First-principles data

| crystal | space group | case | method | remark | result | experiment |
|---|---|---|---|---|---|---|
| Ta3Co3C (tantalum cobalt carbide) | Fd-3m, no. 227 | neutral Ta vacancy, Ta-rich | DFT (r2SCAN) | - | formation energy before relaxation 3.80 eV | - |
| C2O2N2Br2 | P212121, no. 19 | - | hybrid DFT (HSE06) | - | computed direct band gap 4.14 eV; computed Eg^SOC 4.13 eV | - |
| Hf3ZrO8 (hafnium zirconium oxide) | P1, no. 1 | Cl-for-O substitution, site 1a at 0.34 0.64 0.6, in the growth that favours it most | r2SCAN with HSE06 band edges | - | energy of defect formation with the Fermi level at the gap centre 1.12 eV | - |
| In6Te2Se3S | P3m1, no. 156 | - | HSE06+D3(BJ) | - | enthalpy of formation -0.52 eV atom⁻¹ | - |
| MgO (magnesium oxide) | - | no spin | r2SCAN+U+rVV10 | - | enthalpy of formation -3.05 eV atom⁻¹ | MgO (Fm-3m): formation enthalpy = -601.6 kJ/mol (298 K, microcrystal) |
| Ag3Sb on an amorphous Al2O3 substrate | - | - | DFT (r2SCAN) | a learned potential made the glass | electrode work function (WF) after interface cleavage 4.292 eV; unrelaxed work of adhesion 0.426 J/m2 | - |
| HfTi3Si2C6 | P3m1, no. 156 | +1.6% uniaxial strain along [11-20] | DFT-PBEsol | doubtful | electron band mass 0.65 mₑ | - |
| MoTe2/SnSe2 bilayer | - | - | r2SCAN+rVV10 | unreliable, as it has next to no gap | adhesion energy 15.03 meV/Å^2; van der Waals gap 3.676 Å; interfacial dipole step ΔV -0.204 eV | - |